{"formula": "Ca4NiO6", "sg": "R-3c", "xc": "r²SCAN+U + spin-orbit coupling", "remark": "The holes are so heavy that they may hop rather than move in bands, which the calculation assumes", "undoped electrical conductivity over relaxation time at 900 K [×10¹⁸ per Ω m s]": 0.00014}
{"formula": "ZrPtSi", "sg": "Pnma", "xc": "r²SCAN + spin-orbit coupling", "remark": "The undoped crystal's own electrons and holes change the coefficient by 10 μV/K or more up to 10²¹ per cm³ at 300 K, up to 10²¹ at 600 K and up to 10²¹ at 900 K, and the second set's often at heavier doping and lower temperature too. Those values, of which some even have their sign reversed, hang on the overlap, and on giving electrons and holes the same relaxation time. HSE06 gives these bands no gap", "undoped conductivity σ along lattice vector a divided by scattering time τ at 300 K [×10¹⁸ per Ω m s]": 15, "undoped conductivity σ along lattice vector a divided by scattering time τ at 600 K [×10¹⁸ per Ω m s]": 17, "undoped conductivity σ along lattice vector a divided by scattering time τ at 900 K [×10¹⁸ per Ω m s]": 22, "undoped electrical conductivity over relaxation time along the b axis at 300 K [×10¹⁸ per Ω m s]": 29, "undoped electrical conductivity over relaxation time along the b axis at 600 K [×10¹⁸ per Ω m s]": 36, "undoped electrical conductivity over relaxation time along the b axis at 900 K [×10¹⁸ per Ω m s]": 44}